Simulation summary

TlLaHf2S6 (C2/m) | r²SCAN | total spin moment per formula unit 0.00 μB